We ran r2SCAN+rVV10 on La4Si4I3 (C2/m) and found that its elastic constant (C44) is 28.2 GPa, its elastic constant (C55) is 30.8 GPa, its elastic constant (C66) is 24.6 GPa, its elastic constant (C15) is 6.7 GPa, its elastic constant (C25) is -3.0 GPa and its elastic constant (C35) is -2.7 GPa. We ran DFT-r2SCAN on barium neodymium niobate (Ba2NdNbO6) (Fm-3m) and found that its elastic constant (C11) is 289 GPa, its elastic constant (C12) is 67.0 GPa and its elastic constant (C44) is 44.0 GPa.